Simulation summary

RhZnSn (F-43m, #216) by SCAN+rVV10 => volume 18 Å³/atom
Sr<sub>2</sub>Ti<sub>6</sub>O<sub>11</sub>N<sub>2</sub> (Cm, #8) by r2SCAN => volume 12 Å³/atom
Sr<sub>2</sub>ZnAsN (P2<sub>1</sub>/m, #11), at 300 K by r2SCAN => median free path (heat carriers) 25 nm, median speed (heat carriers) 2.3 km/s, median lifetime (heat carriers) 10 ps
CuPtMo2S6 (P312) by r2SCAN+rVV10 => formation energy -0.6 eV/atom
rock-salt InAs (Fm-3m), -4.5% uniaxial strain along [110], other dimensions held by HISS => density of states within about 0.2 eV of the Fermi level 0.412 states/eV per atom, mean Fermi velocity 9.078 10⁵ m/s, uniaxial stress, positive in tension -6.637 GPa
K<sub>3</sub>AlAs<sub>2</sub> (P-1, #2), Ba<sub>K</sub>, site 2i at 0.46 0.42 0.31, in the growth that favours it most by r2SCAN+rVV10 with HSE06 band edges => formation energy with Fermi level at valence band top (charge +1) -0.53 eV
P63mc ZnO(11-20) on I-42d AgAlTe2(101) by r2SCAN+rVV10 with HSE06 band edges => valence offset (film less substrate) -1.93 eV, conduction offset (film less substrate) -1.37 eV
Mo<sub>4</sub>CoGaSe<sub>5</sub>S<sub>3</sub> (Cm, #8) by PET-OMat-S (machine-learned potential) => bulk modulus 105 GPa
Cs6O(AsO4)Br (F-43m) by r2SCAN+rVV10 => mean electron effective mass 0.40 m_e
CaHfTiPt2 (I-4m2) by PBEsol => density of states within about 0.2 eV of the Fermi level 0.591 states/eV per atom, shear modulus (Hill average) 39.37 GPa, Young's modulus (Hill average) 106.6 GPa, elastic constant C11 181.8 GPa, elastic constant C12 86.15 GPa, elastic constant C13 98.14 GPa
Ag<sub>9</sub>Ga<sub>2</sub>Sn (P4/mmm, #123) by r2SCAN => mean Bader basin volume (Ag) 17.7 Å³, mean Bader basin volume (Ga) 15.8 Å³, mean Bader basin volume (Sn) 20.4 Å³
In<sub>2</sub>Al<sub>2</sub>PBi<sub>3</sub> (P3m1, #156), on the lattice of In2Al2PSb3 by CAM-B3LYP => calculated band gap 1.7 eV